First-principles data

[DFT (r2SCAN)] Ta2VMo6 (C2/m, no. 12): E_form = -0.11 eV/atom
[DFT (PBEsol)] Zr3InN (Pm-3m, no. 221): E_form = -0.99 eV/atom
[DFT (PBEsol)] Co6ZnGaSn4 (P6/mmm, no. 191): E_form = -0.07 eV/atom
[r²SCAN+U] Sr2CuO2F2 (I4/mmm, no. 139): E_form = -2.92 eV/atom
[r²SCAN+rVV10] CdAl2GeN4 (Pmn21, no. 31): E_form = -0.90 eV/atom
[r²SCAN+rVV10] K2SrPbBr6 (P21/c, no. 14): E_form = -1.82 eV/atom
[PET-OMAD-S (machine-learned potential)] Ti3Ta2NbMo3Al3 (Cmm2, no. 35): E_form = -0.28 eV/atom
[DFT (r2SCAN)] InGaSe3 (Cc, no. 9): E_form = -0.69 eV/atom